NaMnP (P4/nmm) by revPBE (remark: other calculations of this phase find no net moment) -> total spin moment per formula unit 1.31 μB
(CO2)(C3N3Cl3) (C2/m) by r²SCAN+D4 -> total spin moment per formula unit 0.00 μB
Mn2GeSe4 (I-42m) by TASK -> total spin moment per formula unit 0.00 μB
TbPdSb2 (P4/nmm) by DFT (r2SCAN) (remark: 4f moments left out) -> total spin moment per formula unit 0.00 μB
Dy₃MgMn₄Si₄ (dysprosium magnesium manganese silicide) (P4mm) by DFT (r2SCAN) (remark: 4f moments left out) -> total spin moment per formula unit 0.00 μB
Pt1 S7 Sn2 Te1 V1 (Cm) by PBEsol+SOC (remark: another spin order may be lower) -> total spin moment per formula unit 1.44 μB
Bi₂RuAlO₆ (bismuth ruthenium aluminum oxide) (R-3) by RPBE (remark: another spin order may be lower) -> total spin moment per formula unit 0.97 μB
RhPtInSb (rhodium platinum indium antimonide) (Pmn2₁) by r²SCAN+rVV10 -> total spin moment per formula unit 0.00 μB
Cu₂Pd₃Te₄ (copper palladium telluride) (R-3m) by r²SCAN+rVV10 -> total spin moment per formula unit 0.00 μB
F8 N1 Sb1 (Cm) by r²SCAN+D4 -> total spin moment per formula unit 0.00 μB
Bi3 Sb1 Se6 (R3m) by r²SCAN+rVV10 -> total spin moment per formula unit 0.00 μB
Ga1 In1 O6 Te1 (P4₂nm) by r²SCAN+rVV10 -> total spin moment per formula unit 0.00 μB